Calculated properties

When Pd7ZnP2 in I4/mmm is calculated with r²SCAN, the cell volume is 298.0 Å³ and the number of atoms in the cell is 20. When triclinic Ca$_3$Al$_2$Te$_2$O$_{12}$ in No. 1 is calculated with r²SCAN, the cell volume is 212.4 Å³ and the number of atoms in the cell is 19. When cubic K$_4$HfS$_4$ in No. 215 is calculated with HSEsol, the cell volume (9 atoms) is 286.2 Å³. We ran SevenNet-l3i5 (machine-learned potential) on orthorhombic YMoN$_3$ in No. 63 and found that its cell volume is 274.9 Å³ and its number of formula units Z is 4. When spinel CdSc$_2$S$_4$ is calculated with r2SCAN+rVV10, the cell volume (56 atoms) is 1238 Å³. When tetragonal Pb$_4$S$_2$SeTe in No. 99 is calculated with GGA-PBEsol, the cell volume is 228.7 Å³ and the number of formula units Z is 1. We ran PET-OMat-S (machine-learned potential) on rhombohedral Cd$_5$SeTe$_4$ in No. 160 and found that its cell volume (hexagonal axes) is 1051 Å³ and its number of formula units Z is 3. When monoclinic HfTiVS$_4$Te$_2$ in No. 8 is calculated with rev-vdW-DF2, the cell volume is 401.5 Å³ and the number of atoms in the cell is 18. When tetragonal ScAlN$_2$ in No. 129 is calculated with GGA-PBEsol, the cell volume is 78.85 Å³ and the number of formula units Z is 2. When orthorhombic ordered Ba$_{0.5}$Sr$_{0.5}$IrGe$_3$ in No. 38 is calculated with SOGGA11, the cell volume is 425.3 Å³ and the number of atoms in the cell is 20. We ran HSE on tetragonal Hf$_4$Fe$_3$Co in No. 123 (remark: doubtful: the cell isn't fully relaxed) and found that its cell volume (Z = 1) is 127.4 Å³. We ran PET-OMat-S (machine-learned potential) on rhombohedral CoAuIn$_2$Al$_2$ in No. 166 and found that its cell volume (hexagonal axes) is 359.4 Å³ and its number of formula units Z is 3. We ran r²SCAN on tetragonal MoCo$_5$Si$_4$ in No. 123 (remark: doubtful) and found that its cell volume is 109.2 Å³ and its number of atoms in the cell is 10. When CoSnF7 in P-1 is calculated with r2SCAN+U+rVV10, the cell volume is 212.2 Å³, the number of atoms in the cell is 18 and the volume per atom is 11.79 Å³. We ran GGA-PBEsol on cubic zirconium(IV) sulfide in No. 227 and found that its cell volume (Z = 16) is 1091 Å³. We ran r²SCAN on RbAu5 in P6/mmm and found that its cell volume (6 atoms) is 131.9 Å³. We ran r²SCAN on Nb$_2$CAl MAX phase in No. 194 and found that its cell volume (Z = 2) is 116.2 Å³. When trigonal Pd$_3$In$_2$ in No. 164 is calculated with r²SCAN, the cell volume (Z = 1) is 94.28 Å³ and the volume per atom is 18.86 Å³. We ran optB88-vdW on LaPdAg2 in R3m and found that its cell volume (hexagonal axes) is 269.9 Å³, its number of formula units Z is 3 and its volume per atom is 22.49 Å³. When wolframite-type scandium tantalate is calculated with MACE-MPA-0 (machine-learned potential), the cell volume is 143.7 Å³, the number of formula units Z is 2 and the volume per atom is 11.97 Å³. When monoclinic W$_6$Si$_3$C$_2$N in No. 3 is calculated with r²SCAN, the cell volume (12 atoms) is 156.0 Å³. We ran r²SCAN on CdGeN2 in Pna21 and found that its cell volume is 209.9 Å³, its number of formula units Z is 4 and its volume per atom is 13.12 Å³. We ran r²SCAN on AgTa3O8 in C2/c and found that its cell volume (Z = 4) is 598.6 Å³. We ran r²SCAN on cubic ordered In$_{0.875}$Al$_{0.125}$As in No. 216 and found that its cell volume (64 atoms) is 1774 Å³.